Simulation summary

| compound | space group | theory | interband contribution to ε_2 at 3 eV | interband contribution to ε_2 at 5 eV |
|---|---|---|---|---|
| LaNi5Sn2 | Immm, no. 71 | DFT (r2SCAN) | 11 | 8.1 |